compound; space group; method; mean Bader charge (C) [e]; mean Bader charge (H) [e]; mean Bader charge (O) [e]; mean Bader charge (N) [e]
C13H13NO4; P-1; r2SCAN+rVV10; 0.28; 0.21; -1.25; -1.39